Calculated properties

compound, symmetry, case, method, surface energy per unit area [J/m2]
Ra2MgO3 (105), Immm, -, r2SCAN+rVV10, 0.31
Ag2S3, Fdd2, (131) surface, r2SCAN, 0.24